Simulation summary

crystal & space group & theory & result \\
\hline
hexagonal As2 Ni1 Zr2 & P63/mmc & PBEsol & volume of the conventional unit cell 170.6 Å³; number of formula units Z 2 \\
tetragonal Cu3 La2 Sn4 Zn1 & P-4m2 & PBEsol & conventional cell volume 211.8 Å³; number of formula units Z 1 \\
orthorhombic Bi1 Li1 O2 & Iba2 & r2SCAN & unit-cell volume 469.4 Å³; number of atoms in the cell 32 \\
WSe7F48 & R-3 & HSE06+D3 & unit cell volume (hexagonal axes, 168 atoms) 2473 Å³ \\
monoclinic Cd2 Cu1 Ga1 S3 Te1 & Cm & PET-OMat-S (machine-learned potential) & conventional cell volume 393.4 Å³; number of formula units Z 2 \\
YScAs2O8 & I-4m2 & HSE06 & unit cell volume 295.9 Å³; number of atoms in the cell 24 \\
rhombohedral Ge1 Sn1 & R-3m & GFN1-xTB (tight binding) & volume of the conventional unit cell (hexagonal axes) 343.8 Å³; number of formula units Z 6; volume per atom 28.65 Å³ \\
Y2BiSbO8 & Cmmm & PET-OMAD-S (machine-learned potential) & volume of the unit cell (24 atoms) 331.4 Å³ \\
monoclinic As3 Ba1 & C2/m & PBEsol & volume of the unit cell 425.2 Å³; number of atoms in the cell 16; volume per atom 26.57 Å³ \\
orthorhombic H4 Mg1 Rb2 & Pnma & r2SCAN & unit cell volume (28 atoms) 572.6 Å³ \\
RbK2Cl3 & P-3m1 & HSE06 & cell volume V (6 atoms) 201.3 Å³ \\
tetragonal Al1 V2 Zn1 & P4/mmm & SevenNet-l3i5 (machine-learned potential) & unit cell volume (Z = 1) 56.48 Å³ \\